Calculated properties

## AlBaGaO$_4$ [P1]
r2SCAN meta-GGA results
elastic Debye temperature: 387.9 K

## Cd2SeS [P-4m2], (112) surface
r2SCAN meta-GGA results
surface energy: 0.4 J/m²